Calculated properties

With DFT-r2SCAN, we obtain for monoclinic Rb₄RhO₄ [C2/m] a volume of the unit cell (18 atoms) of 380.6 Å³ and a volume per atom of 21.15 Å³.

Calculations on rhombohedral GdTlSe₂ [R3̄m] with DFT-PBEsol yield a volume of the unit cell (hexagonal axes) of 339.5 Å³ and a number of formula units Z of 3.

Calculations on monoclinic BaReO₃Cl₃ [P2₁] with r2SCAN+rVV10 yield a volume of the unit cell (16 atoms) of 348.5 Å³ and a volume per atom of 21.78 Å³.

Calculations on SrTa4O6 [P4/mmm] with DFT-r2SCAN yield a volume of the unit cell of 139.8 Å³ and a number of atoms in the cell of 11.